Formula  Space group  Functional  Result
PtLiRbCl$_{6}$  P312, no. 149  r²SCAN+rVV10  4p-projected electron count per Rb site in the occupied bands 6.0; mean energy of the filled rubidium 4p states measured from the valence band edge -8.87 eV; 5d-projected electron count per Pt site in the occupied bands 8.0; mean energy of the filled platinum 5d states measured from the valence band edge -3.31 eV; 3p-projected electron count per Cl site in the occupied bands 5.4; mean energy of the filled chlorine 3p states measured from the valence band edge -1.70 eV
Sc3Pd2AuIn3  P-62m  DFT-r2SCAN  3d-projected electron count per Sc site in the occupied bands 1.7; normalized first moment of the occupied Sc 3d projected density of states about E$_{F}$ -1.89 eV; 4d-projected electron count per Pd site in the occupied bands 9.3; normalized first moment of the occupied Pd 4d projected density of states about E$_{F}$ -3.34 eV; 5d-projected electron count per Au site in the occupied bands 9.5; normalized first moment of the occupied Au 5d projected density of states about E$_{F}$ -5.34 eV
Fe$_{2}$Se$_{3}$O$_{12}$  P2$_{1}$/c, no. 14  r²SCAN+U  3d-projected electron count per Fe site in the occupied bands 5.6; mean energy of the filled iron 3d states measured from the valence band edge -5.61 eV; 4p-projected electron count per Se site in the occupied bands 1.4; mean energy of the filled selenium 4p states measured from the valence band edge -5.46 eV; 2p-projected electron count per O site in the occupied bands 4.9; mean energy of the filled oxygen 2p states measured from the valence band edge -2.34 eV
C3H4AgN3  #33  r²SCAN+rVV10  1s-projected electron count per H site in the occupied bands 0.7; mean energy of the filled hydrogen 1s states measured from the valence band edge -5.85 eV
VNbO$_{4}$  P2$_{1}$/c, no. 14  r²SCAN+U  4d-projected electron count per Nb site in the occupied bands 2.5; mean energy of the filled niobium 4d states measured from the valence band edge -5.60 eV; 3d-projected electron count per V site in the occupied bands 3.1; mean energy of the filled vanadium 3d states measured from the valence band edge -2.29 eV; 2p-projected electron count per O site in the occupied bands 4.9; mean energy of the filled oxygen 2p states measured from the valence band edge -4.32 eV
Zn$_{6}$Pd$_{5}$Ir  Cmmm, no. 65  DFT-r2SCAN  5d-projected electron count per Ir site in the occupied bands 8.6; normalized first moment of the occupied Ir 5d projected density of states about E$_{F}$ -2.65 eV; 4d-projected electron count per Pd site in the occupied bands 9.6; normalized first moment of the occupied Pd 4d projected density of states about E$_{F}$ -3.42 eV; 3d-projected electron count per Zn site in the occupied bands 10; normalized first moment of the occupied Zn 3d projected density of states about E$_{F}$ -7.49 eV
ordered K$_{1.5}$Li$_{0.5}$PaS$_{3}$  C2/m, no. 12  r²SCAN+rVV10  3p-projected electron count per K site in the occupied bands 6.0; mean energy of the filled potassium 3p states measured from the valence band edge -14.74 eV; 6d-projected electron count per Pa site in the occupied bands 2.4; 5f-projected electron count per Pa site in the occupied bands 1.8; mean energy of the filled protactinium 5f states measured from the valence band edge -1.23 eV; 3p-projected electron count per S site in the occupied bands 4.8
PtCaGe$_{2}$  Immm, no. 71  DFT-r2SCAN  5d-projected electron count per Pt site in the occupied bands 9.0; normalized first moment of the occupied Pt 5d projected density of states about E$_{F}$ -4.02 eV; 4s-projected electron count per Ge site in the occupied bands 1.5; normalized first moment of the occupied Ge 4s projected density of states about E$_{F}$ -8.76 eV; 4p-projected electron count per Ge site in the occupied bands 3.0; normalized first moment of the occupied Ge 4p projected density of states about E$_{F}$ -3.30 eV
Ni14IrGe  Amm2  DFT-r2SCAN  3d-projected electron count per Ni site in the occupied bands 8.8; normalized first moment of the occupied Ni 3d projected density of states about E$_{F}$ -2.27 eV; 5d-projected electron count per Ir site in the occupied bands 8.1; normalized first moment of the occupied Ir 5d projected density of states about E$_{F}$ -3.74 eV; 4s-projected electron count per Ge site in the occupied bands 1.5; normalized first moment of the occupied Ge 4s projected density of states about E$_{F}$ -10.28 eV
ThPuO4  R-3m  r²SCAN+U  6d-projected electron count per Th site in the occupied bands 1.3; mean energy of the filled thorium 6d states measured from the valence band edge -3.42 eV; 5f-projected electron count per Th site in the occupied bands 0.6; mean energy of the filled thorium 5f states measured from the valence band edge -2.09 eV; 6d-projected electron count per Pu site in the occupied bands 1.3; mean energy of the filled plutonium 6d states measured from the valence band edge -3.30 eV
TaTi$_{3}$C$_{4}$  Cmmm, no. 65  DFT-r2SCAN  3d-projected electron count per Ti site in the occupied bands 2.7; 5d-projected electron count per Ta site in the occupied bands 3.7; 2p-projected electron count per C site in the occupied bands 3.4; normalized first moment of the occupied C 2p projected density of states about E$_{F}$ -3.76 eV
VSnCrO$_{6}$  P4$_{2}$nm, no. 102  r²SCAN+U  3d-projected electron count per V site in the occupied bands 2.8; mean energy of the filled vanadium 3d states measured from the valence band edge -4.42 eV; 2p-projected electron count per O site in the occupied bands 4.9; mean energy of the filled oxygen 2p states measured from the valence band edge -3.39 eV
C$_{5}$H$_{5}$NIBr  P$\bar{1}$, no. 2  r²SCAN+rVV10  2p-projected electron count per C site in the occupied bands 2.6; mean energy of the filled carbon 2p states measured from the valence band edge -5.84 eV; 1s-projected electron count per H site in the occupied bands 0.6; mean energy of the filled hydrogen 1s states measured from the valence band edge -7.01 eV; 2p-projected electron count per N site in the occupied bands 3.1; mean energy of the filled nitrogen 2p states measured from the valence band edge -7.16 eV
Mg14ZrGa  Amm2  DFT-r2SCAN  4d-projected electron count per Zr site in the occupied bands 3.8; normalized first moment of the occupied Zr 4d projected density of states about E$_{F}$ -1.27 eV; 4s-projected electron count per Ga site in the occupied bands 1.6; normalized first moment of the occupied Ga 4s projected density of states about E$_{F}$ -6.23 eV; 4p-projected electron count per Ga site in the occupied bands 3.4; normalized first moment of the occupied Ga 4p projected density of states about E$_{F}$ -2.50 eV
AuAgCs$_{2}$Cl$_{6}$  Fm$\bar{3}$m, no. 225  r²SCAN+rVV10  3p-projected electron count per Cl site in the occupied bands 5.5; normalized first moment of the occupied Cl 3p projected density of states about E$_{F}$ -2.78 eV
GaRh$_{5}$Ca$_{2}$Ge$_{2}$  P4/mbm, no. 127  DFT-r2SCAN  4d-projected electron count per Rh site in the occupied bands 8.5; normalized first moment of the occupied Rh 4d projected density of states about E$_{F}$ -2.46 eV; 4s-projected electron count per Ga site in the occupied bands 1.2; normalized first moment of the occupied Ga 4s projected density of states about E$_{F}$ -6.97 eV; 4p-projected electron count per Ga site in the occupied bands 2.2; normalized first moment of the occupied Ga 4p projected density of states about E$_{F}$ -3.09 eV